DFT results

DFT (PBEsol) run on full-Heusler Fe2MnSi finished: conventional cell volume = 170.3 Å³, number of formula units Z = 4
PET-MAD-S 1.6 (machine-learned potential) run on TaNbN2 [P-6] finished: conventional cell volume (12 atoms) = 138.1 Å³
N12 run on SnZn2CuCa [Fmm2, No. 42] (remark: doubtful: it relaxed to a cell whose proportions differ from the given one's by over 8%) finished: conventional cell volume = 387.8 Å³, number of atoms in the cell = 20
r²SCAN+U run on Ti2Ni3Ba5O15 [P-3m1, No. 164] finished: conventional cell volume (25 atoms) = 315.8 Å³
HSE06 hybrid DFT run on V2GaAgO7 [P21/c, No. 14] finished: conventional cell volume = 627.4 Å³, number of atoms in the cell = 44
r2SCAN meta-GGA run on Ga2NiLi [Fm-3m, No. 225] finished: conventional cell volume = 199.2 Å³, number of formula units Z = 4
DFT (PBEsol) run on barium aluminum sulfide (BaAl2S4) [Ama2, No. 40] finished: conventional cell volume = 717.9 Å³, number of formula units Z = 4, volume per atom = 25.64 Å³
DFT-LDA run on galena (lead monosulfide) [Fm-3m, No. 225] finished: conventional cell volume = 200.8 Å³, number of formula units Z = 4, volume per atom = 25.10 Å³
r2SCAN meta-GGA run on rhombohedral dibismuth tritelluride finished: conventional cell volume (hexagonal axes, Z = 3) = 548.2 Å³
HSEsol run on RbAgSe2 [P4/mbm] finished: conventional cell volume = 234.0 Å³, number of atoms in the cell = 8, volume per atom = 29.25 Å³
PBEsol+D3(BJ)-ATM run on PtVSSe3 [P3m1, No. 156] finished: conventional cell volume (6 atoms) = 110.7 Å³
DFT (PBEsol) run on BaPbCu4O4 [I-4m2] finished: conventional cell volume = 307.7 Å³, number of formula units Z = 2, volume per atom = 15.38 Å³